First-principles data

- La-Au-In compound La₅Au₂In (I4/mcm): DFT-r2SCAN lanthanum 5d density of states at the Fermi energy per eV per lanthanum atom 1.02, lanthanum 4f density of states at the Fermi energy per eV per lanthanum atom 0.13, gold 5d density of states at the Fermi energy per eV per gold atom 0.077, indium 5s density of states at the Fermi energy per eV per indium atom 0.053, indium 5p density of states at the Fermi energy per eV per indium atom 0.72
- rubidium calcium plutonium oxide Rb₂CaPu₃O₁₂ (P1̄): r2SCAN+U Pu–O nearest-neighbor distance 1.78 Å, Ca–O nearest-neighbor distance 2.30 Å, Rb–O nearest-neighbor distance 2.95 Å